Computed values

With r2SCAN with HSE06 band edges, we obtain for Li on Mg's site in β-Mg2P2O7 (C2/m) (in the growth that favours it most) (remark: further charges may be stable) a ΔHf (EF = E_VBM + Eg/2) of -0.39 eV.

Calculations on Mg14CdZnO16 (Pmmm) with r²SCAN yield a Mg RMS displacement per axis at 298 K of 0.066 Å, a Cd RMS displacement per axis at 298 K of 0.059 Å, a Zn RMS displacement per axis at 298 K of 0.068 Å and an O RMS displacement per axis at 298 K of 0.066 Å.